Within r2SCAN, cubic AlLa3 (Pm-3m) is found to have a volume of the conventional unit cell of 123.9 Å³ and a number of atoms in the cell of 4.
Within r2SCAN, tetragonal C3NScTi3 (P4/nmm) is found to have a volume of the conventional unit cell (16 atoms) of 167.2 Å³ and a volume per atom of 10.45 Å³.
Within PET-MAD-S 1.6 (machine-learned potential), monoclinic Rb2Se5 (C2/m) is found to have a volume of the conventional unit cell of 443.5 Å³ and a number of atoms in the cell of 14.
Within HSE06, FrKScAgCl6 (F-43m) is found to have a volume of the conventional unit cell of 1158 Å³ and a number of atoms in the cell of 40.
Within SevenNet-0 (machine-learned potential), tetragonal Al5P4Sb (I-4) is found to have a volume of the conventional unit cell of 442.4 Å³ and a number of atoms in the cell of 20.
Within PET-MAD-S 1.6 (machine-learned potential), HfTi3 (Imm2) is found to have a volume of the conventional unit cell of 150.6 Å³ and a number of atoms in the cell of 8.
rhombohedral Al4As3P (R3m) was studied in GFN1-xTB (tight binding), where its volume of the conventional unit cell (hexagonal axes, 24 atoms) equals 517.5 Å³.
tetragonal AlPd7 (I4/mmm) was studied in EAM (force field), where its volume of the conventional unit cell equals 239.0 Å³ and its number of formula units Z equals 2.